Simulation summary

GW (G0W0 from r2SCAN) predicts that As2Te3O11 (P-1, triclinic) has a calculated least direct gap of 5.45 eV, a quasiparticle weight at valence top of 0.78, a quasiparticle weight at conduction bottom of 0.82, a calculated band gap with spin-orbit coupling of 5.38 eV and a calculated least direct gap with spin-orbit coupling of 5.40 eV.
a learned potential, harmonic, on a structure that the potential relaxed and DFT didn't predicts that Y6BeBr12 (R-3, rhombohedral) has a lowest optical phonon at Γ (negative if imaginary) by a learned potential of 41 cm⁻¹, a highest phonon at Γ without the LO shift by a learned potential of 522 cm⁻¹, a lowest phonon among the waves that double the cell (negative if imaginary) by a learned potential of 26 cm⁻¹, a most imaginary phonon (negative, or 0 if there is none) by a learned potential of 0 cm⁻¹, a top of the phonon spectrum by a learned potential of 535 cm⁻¹ and a mean phonon frequency by a learned potential of 135 cm⁻¹.
HSE06 gives ZrAl2 (P6/mmm, hexagonal) (-3% uniaxial strain along [1-100]) a lowest optical phonon at the zone centre (negative if imaginary) of 138.3 cm⁻¹.
r2SCAN+U shifted to the HSE06 gap gives Fr2KMo3F12 (R-3m, rhombohedral) an onset of direct absorption at 1 per μm of 4.47 eV, a calculated onset above band gap of 1.20 eV, an onset of direct absorption at 10 per μm of 7.46 eV, a direct absorption at 589 nm of 0.00 per μm and an efficiency of an ideal solar cell 0.5 μm thick by direct absorption of 0.0 %.
r2SCAN+U gives Cs2PuF6 (P-3m1) an energy above hull of 0.0 meV/atom and a density of 5.55 g/cm³.
PBEsol predicts that double perovskite LiLa2RuO6 has an onset of strong absorption (10 per μm) of 1.894 eV, a reflectance at 589 nm of 32.59 %, a refractive index at 589 nm of 3.269, an extinction coefficient at 589 nm of 1.083, a refractive index at 193 nm of 2.296 and an extinction coefficient at 193 nm of 1.321.
r2SCAN predicts that Li2EuGeS4 (I-42m, tetragonal) has a calculated least direct gap of 0.39 eV.
HSE12s gives CdPbSnSe2Te (Imm2, orthorhombic) a volume of 28 Å³/atom.
LDA predicts that Sc2In2Al3Sb7 (Cm, monoclinic) has a calculated band gap of 0.0 eV.
r2SCAN shifted to the HSE06 gap gives LaFeN2 (P3121, trigonal) a calculated onset above band gap of 0.25 eV, an onset of direct absorption at 10 per μm of 2.74 eV, a direct absorption at 589 nm of 0.00 per μm and an efficiency of an ideal solar cell 0.5 μm thick by direct absorption of 7.4 %.
r2SCAN+rVV10 gives TiV2Te6 (C2/m, monoclinic) a bulk modulus of 35 GPa.
r2SCAN gives La12Ir6Sn (Im-3) a states at Fermi level with spin-orbit coupling of 0.53 per eV per atom.
r2SCAN+rVV10 gives ZrSe3(001) grown on SrTiO3(110) a work of separation of 0.378 J/m², a shortest distance across of 3.33 Å and an interface dipole of -0.231 eV.
r2SCAN gives ScZr3Mo8 (R3m, rhombohedral) a bulk modulus of 190 GPa.
r2SCAN gives CaMg5 (F-43m, cubic) a reflectance (450 nm) of 85 %, a reflectance (550 nm) of 88 %, a reflectance (633 nm) of 88 % and a reflectance (650 nm) of 87 %.
HSE06+D3 predicts that AuFeFBr3 (P1) has a calculated band gap of 2.2 eV.
r2SCAN gives rock-salt LiH a mean phonon frequency (Li) of 343 cm-1 and a mean phonon frequency (H) of 891 cm-1.
PET-MAD gives YNiGa(101) surface (Pnma, orthorhombic) an adsorption energy of whole CO by a learned potential, which relaxed the structures of -2.23 eV.
r2SCAN gives LaPd2Zn3 (P6/mmm, hexagonal) a shear modulus of 33.5 GPa, a Young's modulus of 90.9 GPa, a Poisson ratio of 0.35, a density of 8.39 g/cm³, a hydrostatic bulk modulus of 104 GPa and a universal anisotropy index of 0.15.
HSE06 predicts that the point defect V(H) in hydrogenated amorphous silicon, with 10% H (mean over sites) (remark: this method failed its lab check in oxides; a learned potential made the glass; the carrier often lies away from the defect) has a transition level above valence band (+1/-1) of 0.63 eV and a transition level below conduction band (+1/-1) of 0.84 eV.
r2SCAN predicts that Sc3CuO (Pm-3m, cubic) has a formation energy of -1.4 eV/atom.
r2SCAN+SOC predicts that electrons in Sc2AlF9 (P-3m1) (remark: The electrons are so heavy that they may hop rather than move in bands, which the calculation assumes) has a Seebeck coefficient at 900 K (doping 1e+18 per cm³) of -902 μV/K, a Seebeck coefficient at 900 K (doping 1e+19 per cm³) of -704 μV/K, a Seebeck coefficient at 900 K (doping 1e+20 per cm³) of -505 μV/K and a Seebeck coefficient at 900 K (doping 1e+21 per cm³) of -306 μV/K.
r2SCAN predicts that YNi6Ga4 (P-6m2, hexagonal) has a mean Bader basin volume (Y) of 14.8 Å³, a mean Bader basin volume (Ni) of 13.3 Å³ and a mean Bader basin volume (Ga) of 13.5 Å³.
r2SCAN+SOC gives negative charge carriers (e⁻) in YbAuSb (P63mc, hexagonal) (remark: The undoped crystal's own electrons and holes change the coefficient by 10 μV/K or more up to 10²¹ per cm³ at 300 K, up to 10²¹ at 600 K and up to 10²¹ at 900 K, and the second set's often at heavier doping and lower temperature too. Those values hang on the overlap, and on giving electrons and holes the same relaxation time. r2SCAN can close a real gap) a Seebeck coefficient at 900 K (doping 1e+18 per cm³) of -106 μV/K, a Seebeck coefficient at 900 K (doping 1e+19 per cm³) of -106 μV/K, a Seebeck coefficient at 900 K (doping 1e+20 per cm³) of -106 μV/K and a Seebeck coefficient at 900 K (doping 1e+21 per cm³) of -96 μV/K.